When ordered Zn0.6Cd0.2Hg0.2Se0.2Te0.8 [Pm] (ε_[010] = -1.5%, uniaxial) is calculated with r2SCAN, the longest distance from Hg to its first shell of neighbours is 2.806 Å and the mean transverse strain is 0.465 %.